Computed values

* Ta3SbO10 in Pmm2: DFT (PBE) volume of the unit cell (Z = 1) 178.9 Å³, volume per atom 12.78 Å³
* MgCdSn2O6 in #146: HSE06 hybrid DFT cell volume V (hexagonal axes) 362.9 Å³, number of formula units Z 3
* Bi7O5F11 in #5: revPBE+D3 unit cell volume (46 atoms) 699.2 Å³
* Fe3Co2Pd in #65: DFT (PBE) cell volume V (Z = 2) 148.9 Å³
* carbon disulphide in #62: DFT-LDA unit cell volume (Z = 4) 266.2 Å³
* Rb2PdF2Cl2 in #25: PET-MAD-S 1.6 (machine-learned potential) unit cell volume 177.6 Å³, number of formula units Z 1, volume per atom 25.37 Å³
* TaAu3 in #187: SevenNet-0 (machine-learned potential) cell volume V 73.86 Å³, number of formula units Z 1
* Sc3Co2Pd in #123: PET-OMat-S (machine-learned potential) cell volume V (Z = 1) 97.45 Å³